Formula; Space group; Case; Theory; Remark; Calculated bandgap [eV]; experimental value
As2OS2; Cmc21; -; HSE06+D3(BJ); -; 1.64; -
AuCaGa; Imm2; -; rMS-RPBEl; -; 0.00; -
Co4N; Pm-3m; [001] axis strained uniaxially by +1%; DFT-PBEsol; -; 0.00; -
ordered ZnSiAs1.5P0.5; C2; -; hybrid DFT (HSE06); -; 1.78; -
pyrochlore In2O7Si2; -; pressurized to 15 GPa; hybrid DFT (HSE06); -; 4.24; -
LaO4Pa; I41/amd; -; hybrid DFT (HSE06); -; 4.53; -
LiCdNbO4; Cmcm; -; hybrid DFT (HSE06); -; 5.04; -
Sr3ScAlN4; Pnna; -; hybrid DFT (HSE06); -; 2.67; -
Ti2Pt3Ni3; Pmmm; +1% uniaxial strain along [010]; hybrid DFT (HSE06); -; 0.00; -
ISbSe; Pnma; -; PBE0; -; 2.70; band gap 1.61 eV (SbSI type)
Ag2DyErO4; P-3m1; -; DFT (r2SCAN); 4f levels left out; 2.77; -
K4CaUSi4O14; P-4n2; -; hybrid DFT (HSE06); -; 4.12; -
K2U3Te4O18; P-1; -; hybrid DFT (HSE06); -; 3.63; -
ordered Cd0.2Zn0.8Se0.8S0.2; Imm2; -; hybrid DFT (HSE06); -; 2.30; -
AlCa2ScSe5; Cmc21; -; hybrid DFT (HSE06); -; 2.34; -
hexagonal perovskite H3MgRb; P63/mmc; -; hybrid DFT (HSE06); -; 3.64; -